Computed values

PBEsol predicts that MgCdZn2S4 in R3m, no. 160 has a lowest optical phonon at the zone centre (negative if imaginary) of 36.89 cm⁻¹, a mean electronic relative permittivity of 5.606, a lattice thermal conductivity across the c axis at 300 K of 10.22 W/(m K) and a long-wavelength refractive index (mean over directions) of 2.368. PET-OMAD-S (machine-learned potential) predicts that Sc3SiTe2 in Immm, no. 71 has a lowest optical phonon at the zone centre (negative if imaginary) of 75.15 cm⁻¹.